Calculated properties

Formula; Symmetry; Theory; Result
UAgGa; No. 194; HSE06; "unit cell volume 119.9 Å³; number of formula units Z 2"
BaSr2O3; P-3m1; HSE06; "volume of the unit cell (6 atoms) 110.5 Å³; volume per atom 18.42 Å³"